Calculated properties

We ran r2SCAN on BCl3 [P63/m] and found that its unit-cell volume (Z = 2) is 222.0 Å³ and its volume per atom is 27.75 Å³.

When C4H10INO [P21/c] is calculated with r2SCAN+rVV10, the unit-cell volume (68 atoms) is 670.5 Å³ and the volume per atom is 9.860 Å³.

We ran r2SCAN on GdSF [P4/nmm] and found that its cell volume V (6 atoms) is 100.9 Å³ and its volume per atom is 16.82 Å³.

When Ti2Ge [P-62m] is calculated with r2SCAN, the volume of the unit cell is 146.5 Å³ and the number of atoms in the cell is 9.

We ran GFN1-xTB (tight binding) on Sn3Si3Ge10 [Imm2] and found that its unit cell volume is 807.7 Å³, its number of formula units Z is 2 and its volume per atom is 25.24 Å³.

We ran MACE-MPA-0 (machine-learned potential) on Al3Ir2Lu [P6/mmm] and found that its unit cell volume is 101.4 Å³, its number of atoms in the cell is 6 and its volume per atom is 16.91 Å³.

When HgCe3 [I4/mmm] is calculated with PBEsol, the unit cell volume is 198.2 Å³ and the number of atoms in the cell is 8.

When Mn2Sr3O8 [R-3m] is calculated with r2SCAN+rVV10, the unit-cell volume (hexagonal axes) is 526.5 Å³, the number of atoms in the cell is 39 and the volume per atom is 13.50 Å³.